crystal; symmetry; case; functional; remark; result
WO3; Pbcn; O vacancy, site 8d at 0.22 0.49 0.01; DFT-HSE06; further charges may be stable; "ε(+2/+1) − E_v 2.86 eV; E_c − ε(+2/+1) 0.02 eV; ε(+1/0) − E_v 2.88 eV; donor ionization energy (+1/0) 0.00 eV"
InCu2BSe4; I-4; silicon-on-boron substitution; DFT-HSE06; -; "ε(+1/0) − E_v 1.70 eV; donor ionization energy (+1/0) 0.01 eV"
ordered Mg0.8Zn0.2O; C2/m; nitrogen-on-oxygen substitution, crystallographic site 4i, (x, y, z) = (0.4, 0, 0.1); DFT-HSE06; -; "ε(+1/0) − E_v 0.97 eV; donor ionization energy (+1/0) 4.43 eV; acceptor ionization energy (0/−1) 1.90 eV; E_c − ε(0/−1) 3.50 eV"
SnHfS3; Pnma; fluorine-on-sulfur substitution, Wyckoff position 4c at (0.17, 0.25, 0.49); DFT-HSE06; -; "ε(+1/0) − E_v 1.65 eV; donor ionization energy (+1/0) 0.02 eV"
ordered CdSiAs0.5P1.5; C2; silicon vacancy; DFT-HSE06; further charges may be stable; "ε(−2/−4) − E_v 1.72 eV; E_c − ε(−2/−4) 0.19 eV"
Cd2MgS3; Imm2; magnesium vacancy; DFT-HSE06; further charges may be stable; "ε(+4/+2) − E_v 0.23 eV; E_c − ε(+4/+2) 2.55 eV; ε(+2/0) − E_v 1.09 eV; E_c − ε(+2/0) 1.69 eV; ε(0/−2) − E_v 1.34 eV; E_c − ε(0/−2) 1.43 eV"
m-hafnium oxide; -; complex of a magnesium-on-hafnium substitution and a hydrogen interstitial defect; DFT-HSE06; the host may rearrange around Mg_Hf–H_i(+1); "ε(+1/−1) − E_v 1.01 eV; E_c − ε(+1/−1) 4.67 eV"
KZn2(BO3)Cl2; R32; B vacancy; r2SCAN with HSE06 band edges; -; "ε(−1/−2) − E_v 2.93 eV; E_c − ε(−1/−2) 2.66 eV; ε(−2/−3) − E_v 4.74 eV; E_c − ε(−2/−3) 0.84 eV"
PdGeS3; C2/m; palladium vacancy; r2SCAN+rVV10 with HSE06 band edges; -; "ε(−1/−2) − E_v 1.44 eV; E_c − ε(−1/−2) 0.78 eV"
RhBiS; P213; nitrogen-on-sulfur substitution; r2SCAN with HSE06 band edges; -; "ε(+1/0) − E_v 0.40 eV; donor ionization energy (+1/0) 0.54 eV; acceptor ionization energy (0/−1) 0.47 eV; E_c − ε(0/−1) 0.47 eV"
defect chalcopyrite ZnGa2Se4; I-4; F on Se's site; r2SCAN with HSE06 band edges; further charges may be stable; "ε(+1/−1) − E_v 1.71 eV; E_c − ε(+1/−1) 0.81 eV"
zinc-blende silicon carbide; -; zinc-on-silicon substitution; DD-RSH-CAM; -; "ε(+1/0) − E_v 0.54 eV; donor ionization energy (+1/0) 1.92 eV; acceptor ionization energy (0/−1) 1.02 eV; E_c − ε(0/−1) 1.44 eV; ε(−1/−2) − E_v 1.57 eV; E_c − ε(−1/−2) 0.88 eV"